Simulation summary

## La2NiO4 (I4/mmm)
r2SCAN+U shifted to the HSE06 gap results
n(E ⊥ c) at 589 nm: 2.18
refractive index n in the crystallographic c direction at λ = 589 nm: 2.27

## Cs2KAuO2 (P42/mnm)
r2SCAN+rVV10 shifted to the HSE06 gap results
n(E ⊥ c) at 589 nm: 2.01
refractive index n in the crystallographic c direction at λ = 589 nm: 1.97

## triclinic CaTiS3 (P1, no. 1)
r2SCAN shifted to the HSE06 gap results
index of refraction at 589 nm for light polarized almost perpendicular to the ac-plane: 2.80
refractive index at 589 nm at 11° to the c axis: 3.00
589 nm refractive index along an indicatrix axis inclined at 6° to a: 4.43

## monoclinic Ba2Zn(BO3)2 (C2/m, no. 12)
r2SCAN shifted to the HSE06 gap results
index of refraction at 589 nm almost perpendicular to the ab-plane: 1.77
589 nm refractive index along an indicatrix axis inclined at 8° to a: 1.85
n (E ∥ b, λ = 589 nm): 1.85

## tetragonal Sr8P5F (I-4, no. 82)
r2SCAN+rVV10 shifted to the HSE06 gap results
n(E ⊥ c) at 589 nm: 2.98
refractive index n in the crystallographic c direction at λ = 589 nm: 3.29

## monoclinic Sr2Mn(BO3)2 (C2/m, no. 12)
r2SCAN+U shifted to the HSE06 gap results
refractive index at 589 nm at 13° to the c axis: 1.74
n (E ∥ b, λ = 589 nm): 1.79
589 nm refractive index along an indicatrix axis inclined at 16° to a: 1.81

## monoclinic BaYCo4O7 (Cc, no. 9)
r2SCAN+U shifted to the HSE06 gap results
589 nm refractive index along an indicatrix axis inclined at 16° to a: 2.06
n (E ∥ b, λ = 589 nm): 2.21
refractive index at 589 nm at 17° to the c axis: 2.23

## tetragonal AgCdFeF6 (P4_2nm, no. 102)
r2SCAN+U shifted to the HSE06 gap results
n(E ⊥ c) at 589 nm: 1.64
refractive index n in the crystallographic c direction at λ = 589 nm: 1.65

## Pb3HgTe4 (P4/mmm), at 2 GPa
rMS-RPBEl results
remark: doubtful
real refractive index (589 nm): 4.298
k at 589 nm: 4.665